- SnHg2MgTe4 (space group #82): PBEsol volume of the conventional unit cell 587.4 Å³, number of formula units Z 2
- Hf3Co3GeSi2 (space group #174): PET-OMat-S (machine-learned potential) conventional cell volume (Z = 1) 132.4 Å³, volume per atom 14.71 Å³
- CsAgI2 (space group #119): r²SCAN+rVV10 volume of the unit cell 322.2 Å³, number of formula units Z 2
- SnV3O8 (space group #3): HSE06 volume of the unit cell 122.0 Å³, number of formula units Z 1
- Cd7BeS6Se2 (space group #156): HSE06 unit-cell volume (16 atoms) 398.9 Å³
- MnOF (space group I-42d): r²SCAN+U conventional cell volume (Z = 8) 258.5 Å³
- ScLuAl2S6 (space group P21/c): PBEsol unit cell volume (Z = 2) 391.0 Å³, volume per atom 19.55 Å³
- ScAu2 (space group #139): LDA unit cell volume (Z = 2) 104.7 Å³